Task: estimate the r2SCAN+rVV10 result for Cu2 Eu1 K1 Te4 in P4mm.
Answer: EFG V_zz (K) -0.17 ×10²¹ V/m², potassium electric field gradient (EFG) asymmetry parameter 0.00, size of the K NMR quadrupolar coupling C_Q 0.247 MHz, maximum potassium nuclear quadrupole resonance (NQR) frequency 0.124 MHz, EFG V_zz (Eu) 0.64 ×10²¹ V/m² and europium electric field gradient (EFG) asymmetry parameter 0.00

Q: What does DFT-r2SCAN give for Mg4PdSn2 in Cmmm?
A: The EFG V_zz (Pd) is 1.80 ×10²¹ V/m², the palladium electric field gradient (EFG) asymmetry parameter is 0.69, the size of the Pd NMR quadrupolar coupling C_Q is 28.7 MHz, the maximum palladium nuclear quadrupole resonance (NQR) frequency is 7.99 MHz, the EFG V_zz (Sn) is -16.0 ×10²¹ V/m² and the tin electric field gradient (EFG) asymmetry parameter is 0.34.

Q: What does r2SCAN shifted to the HSE06 gap+SOC give for Ca1 Sn4 Te5 in I4/mmm?
A: The long-wavelength refractive index is 6.09, the optical dielectric constant is 37.1, the refractive index at a wavelength of 589 nm is 3.62, the long-wavelength Δn is 1.142, the birefringence value (Δn) at λ = 589 nm is 1.871 and the lowest photon energy with direct absorption coefficient α_dir ≥ 1 μm⁻¹ is 0.36 eV.

Task: estimate the DFT-r2SCAN result for Al1 In2 Sb3 in I4/mmm (+3% strain along the [110] axis, no transverse cell relaxation).
Answer: average nearest-neighbor distance ⟨d_NN⟩ 2.922 Å, minimum first-shell distance around In 2.992 Å and largest In–ligand distance in the first coordination shell 3.085 Å

Q: What does r2SCAN+U give for FeSn2F11 in Ibam?
A: The mean atoms-in-molecules (AIM) basin volume for Fe is 7.7 Å^3, the mean atoms-in-molecules (AIM) basin volume for Sn is 9.2 Å^3 and the mean atoms-in-molecules (AIM) basin volume for F is 13.7 Å^3.

Task: estimate the DFT-r2SCAN result for B2 Ba1 Ge1 Se6 in P1 (remark: signs depend on the cell's orientation).
Answer: electronic contribution to the Pockels coefficient r22 4.60 pm/V, electronic contribution to the Pockels coefficient r11 2.24 pm/V, electronic contribution to the Pockels coefficient r53 -2.62 pm/V, electronic contribution to the Pockels coefficient r31 -2.39 pm/V, electronic contribution to the Pockels coefficient r61 -1.75 pm/V and electronic contribution to the Pockels coefficient r13 0.95 pm/V

Task: estimate the DFT-r2SCAN result for CuInTiTe3 in P21/m.
Answer: bulk modulus B_0 32 GPa

Task: estimate the DFT-r2SCAN result for Co2 Sb2 Ta1 Y1 in Pmn21.
Answer: single-crystal elastic constant C44 57.0 GPa, single-crystal elastic constant C55 68.1 GPa and single-crystal elastic constant C66 98.4 GPa

Task: estimate the DFT-r2SCAN result for Hf1 Pd1 Pt2 in P4/mmm.
Answer: imaginary part of the interband dielectric function at 3 eV 30 and imaginary part of the interband dielectric function at 5 eV 9.8

Q: What does r2SCAN+U+rVV10 give for Co(OH)2 in C2/m?
A: The EFG V_zz (Co) is 10.7 ×10²¹ V/m², the cobalt electric field gradient (EFG) asymmetry parameter is 0.18, the size of the Co NMR quadrupolar coupling C_Q is 109 MHz, the maximum cobalt nuclear quadrupole resonance (NQR) frequency is 23.3 MHz, the EFG V_zz (O) is 11.5 ×10²¹ V/m² and the oxygen electric field gradient (EFG) asymmetry parameter is 0.03.

Q: What does DFT-r2SCAN give for Cu1 Pt2 Zn1 in Fm-3m?
A: The formation energy per atom is -0.41 eV/atom.

Task: estimate the r2SCAN+U result for Ca3 Cr2 O8 in C2.
Answer: hole effective mass along the a axis 5.7 m_e, hole eff. mass (b direction) 7.9 m_e and hole effective mass perpendicular to the ab plane 23 m_e

Q: What does r2SCAN+rVV10 give for Nb2 Pd1 S4 Se2 in C2/m?
A: The bulk modulus B_0 is 46 GPa.

Q: What does r2SCAN+rVV10 give for As3 P1 Sr2 Th2 in R-3m?
A: The formation energy per atom is -1.61 eV/atom.

Q: What does r2SCAN+rVV10 give for C16H10Cu3N7S3 in P1?
A: The mean atoms-in-molecules (AIM) basin volume for Cu is 13.8 Å^3, the mean atoms-in-molecules (AIM) basin volume for C is 10.5 Å^3, the mean atoms-in-molecules (AIM) basin volume for N is 16.2 Å^3, the mean atoms-in-molecules (AIM) basin volume for H is 6.3 Å^3 and the mean atoms-in-molecules (AIM) basin volume for S is 24.0 Å^3.

Task: estimate the DFT-r2SCAN result for Ba2 Ca1 Sr1 Te4 in P2/m (remark: without LO-TO splitting).
Answer: top zone-centre optical mode 164 cm^-1

Q: What does DFT-HSE06 give for Hf2 Mo2 V1 in R-3m (+3.6% strain along the [11-20] axis, no transverse cell relaxation)?
A: The lowest optical phonon frequency at Γ (imaginary shown as negative) is 111.7 cm^-1.

Q: What does r2SCAN+rVV10 give for Cl1 Pa2 Se4 in Ima2?
A: The average Pa Bader charge is 2.14 e, the average Se Bader charge is -0.91 e and the average Cl Bader charge is -0.65 e.

Q: What does DFT-r2SCAN give for the Sc_Hf-Al_Zr complex in ordered Hf0.5Zr0.5O2 in Pc (ordered alloy) (remark: Al_Zr–Sc_Hf can rearrange into a lower defect)?
A: The metastable (-2/-1) defect level above the top of the valence band is 0.59 eV.

Q: What does r2SCAN+SOC give for negative charge carriers (e⁻) in Al1 Li1 P2 S6 in C2/c?
A: The Seebeck coefficient at 900 K and a carrier concentration of 1e+18 cm⁻³ is -718 μV K⁻¹, the Seebeck coefficient at 900 K and a carrier concentration of 1e+19 cm⁻³ is -520 μV K⁻¹, the Seebeck coefficient at 900 K and a carrier concentration of 1e+20 cm⁻³ is -321 μV K⁻¹ and the Seebeck coefficient at 900 K and a carrier concentration of 1e+21 cm⁻³ is -126 μV K⁻¹.

Q: What does r2SCAN+SOC give for Cu4 Hf1 Te4 in I-42m (remark: The undoped crystal's own electrons and holes change the coefficient by 10 μV/K or more up to 10¹⁸ per cm³ at 900 K, and the second set's often at heavier doping and lower temperature too. Those values hang on the gap, and on giving electrons and holes the same relaxation time. r2SCAN usually makes a gap too narrow. HSE06 gives these bands a gap of 1.88 eV)?
A: The undoped Seebeck coefficient at 900 K in the density-of-states scattering model is 132 μV K⁻¹.

Task: estimate the HSE06+SOC result for negative charge carriers (e⁻) in Na2C6O4Br2·4H2O in P-1 (remark: The electrons are so heavy that they may hop rather than move in bands, which the calculation assumes).
Answer: Seebeck coefficient at 600 K and a carrier concentration of 1e+18 cm⁻³ -732 μV K⁻¹, Seebeck coefficient at 600 K and a carrier concentration of 1e+19 cm⁻³ -533 μV K⁻¹, Seebeck coefficient at 600 K and a carrier concentration of 1e+20 cm⁻³ -334 μV K⁻¹ and Seebeck coefficient at 600 K and a carrier concentration of 1e+21 cm⁻³ -126 μV K⁻¹

Task: estimate the DFT-r2SCAN result for Au1 Y2 Zn5 in Cmcm.
Answer: average Y Bader charge 1.73 e, average Au Bader charge -1.61 e and average Zn Bader charge -0.37 e

Q: What does PET-OMat-S (machine-learned potential) give for K1 Na2 Sb1 in Fm-3m?
A: The bulk modulus B_0 is 18 GPa.